First-principles data

Q: What does r2SCAN+rVV10 give for the (100) monoclinic In4(P2S6)3 surface (#14) (terminated by 9 S, with 3 P beneath)?
A: The outer atoms move out from slab middle (S) is 0.01 Å.

Q: What does r2SCAN+U give for the (100) tetragonal Ti2VO6 surface (#136) (terminated by 3 O, with Ti2V beneath)?
A: The outer atoms move out from slab middle (O) is 0.06 Å.